Calculated properties

DFT (PBEsol) run on Y3In2AlGa2N8 (space group Cm, no. 8) finished: volume of the conventional unit cell = 385.5 Å³, number of atoms in the cell = 32, volume per atom = 12.05 Å³
MACE-MPA-0 (machine-learned potential) run on Hf3TiO8 (space group Pmm2, no. 25) finished: cell volume V = 133.0 Å³, number of formula units Z = 1, volume per atom = 11.08 Å³
DFT (PBEsol) run on ScTi5 (space group P-62m) finished: volume of the conventional unit cell = 105.8 Å³, number of atoms in the cell = 6
DFT (PBEsol) run on ScInAl2O6 (space group R3, no. 146) finished: cell volume (hexagonal axes) = 309.3 Å³, number of atoms in the cell = 30, volume per atom = 10.31 Å³
DFT (r2SCAN) run on MoWGe4 (space group Cmmm, no. 65) finished: conventional cell volume = 180.6 Å³, number of formula units Z = 2
r2SCAN+SOC run on Cu3Ag (space group Cmmm, no. 65) finished: cell volume = 104.0 Å³, number of atoms in the cell = 8
DFT (PBEsol) run on Ca2Ag (space group Pnma, no. 62) finished: cell volume (Z = 4) = 381.8 Å³
r2SCAN+rVV10 run on Cs2Ta3Cl9 (space group C2/m, no. 12) finished: unit cell volume = 1545 Å³, number of formula units Z = 4, volume per atom = 27.59 Å³
DFT (PBEsol) run on TaZnPtNi (space group I-4m2, no. 119) finished: unit-cell volume (Z = 2) = 111.8 Å³
DFT (r2SCAN) run on Ca10ZnCdO12 (space group C2/m, no. 12) finished: conventional cell volume = 646.3 Å³, number of formula units Z = 2
DFT (r2SCAN) run on YSi4B18C (space group C2/m, no. 12) finished: cell volume = 935.0 Å³, number of atoms in the cell = 96
HISS run on Cs5H4F (space group C2/m, no. 12) finished: unit cell volume (20 atoms) = 614.8 Å³, volume per atom = 30.74 Å³